First-principles data

DFT-r2SCAN predicts that La2TaRh3As4 [P-4m2] has a G of 38.5 GPa, a tensile modulus of 106 GPa, a transverse contraction ratio of 0.37, a crystallographic density D_x of 9.20 g/cc, a bulk modulus −V(∂P/∂V) of 135 GPa and a universal anisotropy index A^U of 0.10.